{"compound": "cadmium(II) sulfate (CdSO4)", "space_group": "C2/c", "method": "HSE06 hybrid DFT", "calculated lowest direct band-gap energy E_dir [eV]": 5.360, "optical transition energy (median) [eV]": 12.72}